Simulation summary

Within r2SCAN+rVV10 with HSE06 band edges, Li substituting for Mg in ordered Mg₀.₅Cd₀.₅Te [Cm, No. 8] (Wyck. 2a, frac. coords. 0.25 0 0.75, most defect-favoring growth limit) is found to have a formation energy ΔEf with the Fermi level at the center of the bandgap of 0.20 eV.
MnCoYBaO₅ [Cm, No. 8] was studied in r2SCAN+U, where its Mn quadrupolar coupling constant CQ (absolute value) equals 15.1 MHz and its highest-frequency Mn NQR line equals 4.52 MHz.
Within r2SCAN+SOC, the (112̄0) surface of Ta₃AsP₂ [P6̄m2, No. 187] (6.6-Å-thick slab) (remark: doubtful) is found to have a work function of 4.52 eV.
a Rh(001)/YAlO₃(001) stack was studied in r2SCAN+rVV10 (remark: this method failed a lab check: a work of adhesion's change between two substrates), where its separation work equals 1.68 J/m^2, its W_adh (upper limit 2 × metal surface energy) equals 1.68 J/m^2 and its Young's contact angle equals 117 degrees.